DFT results

Fr2HgPoS (space group P2_1/m, no. 11) was studied in r2SCAN+rVV10, where its average net Bader charge per Fr atom equals 0.78 e, its average net Bader charge per Hg atom equals 0.09 e, its average net Bader charge per Po atom equals -0.60 e and its average net Bader charge per S atom equals -1.05 e.
the Y-Zn-Al compound Y2ZnAl2 (space group P4/mbm, no. 127) was studied in r²SCAN, where its electric field gradient Vzz at Al equals -3.06 ×10²¹ V/m², its EFG asymmetry parameter η at the Al site equals 0.46, its magnitude of the Al quadrupole coupling constant equals 10.9 MHz and its highest zero-field quadrupole resonance frequency of the Al nuclei equals 3.13 MHz.
Within r²SCAN, Ca3MgZn (space group Cmcm) is found to have a volume-specific absorption cross-section σ_abs/V of a small sphere in H₂O (400–700 nm) of 41 μm²/μm³ and a volume-specific absorption cross-section σ_abs/V of a small sphere in H₂O (700–1350 nm) of 5.0 μm²/μm³.
Within r²SCAN, Sc3Ir2In3 (space group P-62m) is found to have a spectral reflectance R(λ) at 450 nm of 48 %, a spectral reflectance R(λ) at 550 nm of 57 %, a spectral reflectance R(λ) at 633 nm of 57 % and a spectral reflectance R(λ) at 650 nm of 56 %.
MgUHf22O24N16 (space group P1, no. 1) was studied in r2SCANh, where its D_calc equals 8.94 g/cm^3 and its formation energy with respect to competing phases equals 49 meV per atom.
Bi2SF4 (space group P4_2/mnm, no. 136) was studied in HSE, where its theoretical Eg equals 2.4 eV.
Within GGA-PBEsol, the vanadium copper carbide V2CuC (space group R3m, no. 160) (lattice fixed to that of V2RhC) is found to have an intrinsic resistivity at 300 K of 44 μΩ cm.
Within r2SCAN+rVV10, Y5RhTe4 (space group I4/mmm) is found to have a total DOS at the Fermi energy calculated with SOC of 0.47 per eV per atom.
the potassium iron niobium selenide KFeNbSe3 (space group P2_1/m, no. 11) was studied in HSE, where its theoretical Eg equals 0.7 eV.
Within r2SCAN+U, the magnesium nickel oxide MgNiO2 (space group I4_1/amd, no. 141) is found to have a mean Mg Bader volume of 4.4 Å3, a mean Ni Bader volume of 8.5 Å3 and a mean O Bader volume of 11.9 Å3.
YMn3(BO3)4 (space group R3) (at 300 K) was studied in r2SCAN+U, where its median phonon MFP for thermal transport equals 20 nm, its thermal-conductivity-weighted median phonon group velocity equals 3.4 km/s and its median phonon lifetime (heat-carrying modes) equals 5.5 ps.
Within r²SCAN, the chromium ruthenium oxide CrRuO4 (space group I4_1md, no. 109) is found to have a MFA critical temperature Tc of 534 K, a Curie–Weiss θ of -598 K and a magnon energy bandwidth of 176 meV.
A vacant silicon site in Cd3SiO5 (space group P4/nmm, no. 129) was studied in r2SCAN with HSE06 band edges (remark: further charges may be stable), where its zero-phonon line energy E_ZPL for capture of a hole by the defect with charge +1 equals 1.52 eV, its reorganisation energy λ for hole capture by a centre of charge +1 equals 0.81 eV, its mean phonon energy Eph for capture of a hole by the +1 charge state equals 77 meV, its S (Huang–Rhys, lower bound) for h⁺ capture at q = +1 equals 10.6, its classical hole capture barrier (q = +1) equals 0.15 eV and its emission peak energy for radiative hole capture in charge state +1 equals 0.70 eV.
Within r²SCAN, Ag2ZnGeS3Se (space group Cm, no. 8) is found to have a lowest optical phonon frequency at Γ (imaginary shown as negative) of 43.16 cm-1.
TlSnAsF6 (space group P3, no. 143) was studied in r2SCAN+rVV10, where its NN As–F separation equals 1.78 angstrom, its NN Sn–F separation equals 2.09 angstrom and its NN Tl–F separation equals 2.66 angstrom.
Within r2SCAN+rVV10, Fm-3m Cu(100) on Amm2 BaTiO3(100) (remark: this method failed a lab check: work of separation) is found to have a work of interfacial separation of 1.39 J/m2.
the aluminum chromium sulfide AlCr5S8 (space group F-43m, no. 216) was studied in r²SCAN, where its conduction-band effective mass equals 0.61 m_e.
Within r2SCAN+U, alpha-VO(TeO3) is found to have an effective density of states for holes at T = 300 K of 7e+19 cm^-3, a separation of the two highest valence bands in the VBM spin channel of 0.00 eV and an energy separation between the spin-up and spin-down valence-band maxima of 1.24 eV.
Within r2SCAN+rVV10, LaSbS3 (space group P21/c) is found to have a formation energy from the elements of -1.4 eV/atom.
UTe2Cl2 (space group C2/m) was studied in r2SCAN+rVV10, where its theoretical smallest direct gap equals 0.39 eV and its theoretical band gap with SOC equals 0.24 eV.
Within r²SCAN, Mg3IrCu2 (space group P-3m1) is found to have an a-axis lattice constant of 4.386 angstrom, a unit cell dimension c of 10.77 angstrom, a D_calc of 7.261 g/cm^3, a mean nearest-neighbor separation of 2.655 angstrom and a shortest interatomic distance of 2.624 angstrom.
LaCo2B2C (space group I4/mmm, no. 139) was studied in r²SCAN, where its ħω_p equals 3.16 eV, its RMS Fermi velocity equals 3.59 ×10⁵ m/s, its ρλ equals 18.8 ×10⁻¹⁶ Ω m², its smallest principal plasma frequency equals 2.24 eV, its highest plasma frequency ωp in any direction equals 3.53 eV and its resistivity × MFP along the best axis equals 14.4 ×10⁻¹⁶ Ω m².
Within r2SCAN with HSE06 band edges, a lithium-on-magnesium substitution in Ag2MgGeS4 (space group I-4, no. 82) (Δμ at the growth limit of lowest defect ΔHf) (remark: further charges may be stable) is found to have a defect formation energy at the valence band maximum (q = +1) of 1.18 eV, a defect formation energy at the valence band maximum (q = 0) of 0.69 eV and a defect formation energy at the valence band maximum (q = -1) of 1.20 eV.
Within HSE, a (010)-oriented surface of iron bismuth hafnium oxide FeBi2HfO6 (space group P2_1/c, no. 14) (6.0 Å thick film) is found to have a surface electron affinity of 2.8 eV.
The (100) surface of Al5P3As2 (space group C2) (17.6 Å film) was studied in HSE, where its surface ionization potential (IP) equals 5.5 eV.
the 4H SiC(0001)A/cubic ZrO2(111) interface was studied in r2SCAN+rVV10 with HSE06 band edges, where its valence band offset ΔEv (positive if lower in the substrate) equals 0.868 eV and its conduction band offset ΔEc (positive if lower in the substrate) equals -0.986 eV.
Na4H2O2BrCl (space group Pm) (-3% uniaxial strain along [010], other dimensions held) was studied in PET-OMat-S (machine-learned potential), where its lowest optical phonon frequency at Γ (imaginary shown as negative) equals 69.30 cm-1.
Within r²SCAN, the Pd-Zn compound Pd2Zn (space group Pnma, no. 62) is found to have an electron–phonon mass-enhancement parameter λ of 0.12, a percentage of the electron-phonon coupling constant λ from the three lowest branches of 20 %, a SC transition temperature (Tc) of 0.00 K, a Tc^aniso of 0.00 K, a phonon-enhanced Sommerfeld coefficient of 1.8 mJ/(K² mol of formula units) and a density of states at the Fermi level for both spins of 0.23 per eV per atom.
Within r2SCAN+rVV10, C4H8Br2CdN8 (space group P2_1/c, no. 14) is found to have a bulk modulus B of 20 GPa.
Within r2SCAN+U, CoGaRhO4 (space group P4122) (at 300 K) is found to have a median phonon MFP for thermal transport of 210 nm, a thermal-conductivity-weighted median phonon group velocity of 3.5 km/s and a median phonon lifetime (heat-carrying modes) of 54 ps.
Within HSE, Sc on Mg's site next to Ti on Mg's site in MgO (space group Fm-3m) is found to have an association energy ((Sc_Mg–Ti_Mg)^••• from Sc_Mg^• + Ti_Mg^••, > 0 is attractive) of -0.89 eV, an association energy ((Sc_Mg–Ti_Mg)^•• from Sc_Mg^• + Ti_Mg^•, > 0 is attractive) of -0.41 eV, an association energy ((Sc_Mg–Ti_Mg)^• from Sc_Mg^• + Ti_Mg^×, > 0 is attractive) of 0.21 eV and an association energy ((Sc_Mg–Ti_Mg)^× from Sc_Mg^× + Ti_Mg^×, > 0 is attractive) of 0.81 eV.
HoP3O9 (space group Cc, no. 9) was studied in r²SCAN, where its formation energy from the elements equals -2.7 eV/atom.